Simulation summary

At the r2SCAN+rVV10 level, Tl2SnO3 (space group Pnma) shows a net magnetic moment of 0.00 μB per formula unit.
At the DFT-PBEsol level, CuPdCo8Ni (space group Cm) (remark: another spin order may be lower) shows a magnetic moment per formula unit of 14.12 μB.
According to HSE06+D3, Na2Li2BaBi2 (space group R-3m) has a net magnetic moment of 0.00 μB per formula unit.
According to r2SCAN+U, Sr3Fe2MoO9 (space group P-3c1) has a magnetic moment of 0.00 μB per formula unit.
According to SOGGA, MgCrO2 (space group P4/mmm) (remark: not the ground state) has a magnetic moment of 3.66 μB/formula unit.
According to DFT-r2SCAN, TaV6Al (space group Amm2) has a magnetic moment of 0.00 μB per formula unit.
At the DFT-r2SCAN level, Ni3Sb (space group Pm-3m) shows a total magnetic moment of 0.4 μB per formula unit.
According to DFT-r2SCAN, Sr3SbO6 (space group R-3) has a net magnetic moment of 1.0 μB/formula unit.
At the DFT-PBE level, L12 Ni3Pt (space group Pm-3m) shows a total magnetic moment of 2.52 μB/formula unit.
At the DFT-PBE level, NiAg (space group Pm-3m) shows a total magnetic moment of 0.25 μB/formula unit.
According to r2SCAN+rVV10, K2HfI6 (space group C2/m) has a magnetic moment per formula unit of 0.00 μB.
At the DFT-r2SCAN level, MnPtZn (space group Imm2) shows a magnetic moment of 0.00 μB/formula unit.
At the r2SCANh level, Sm3CuSiS7 (space group P63) (remark: 4f moments left out) shows a total spin moment per formula unit of 0.00 μB.
According to DFT-r2SCAN, H2SO4 (space group C2/c) has a net magnetic moment of 0.00 μB/formula unit.
According to DFT-r2SCAN, Cu2ZnGeS4 (space group Pc) has a magnetic moment per formula unit of 0.00 μB.
According to r2SCAN+U, Ba2In2O5 (space group Pnma) has a total spin moment per formula unit of 0.00 μB.